| Formula | Symmetry | Theory | Result |
|---|---|---|---|
| Zr₂Si₃ | Pmmn, #59 | r2SCAN | resistivity at 300 K 22 μΩ cm |
| Nb4CrMoB4 | P4/m | PBEsol | energy of formation -0.7 eV per atom |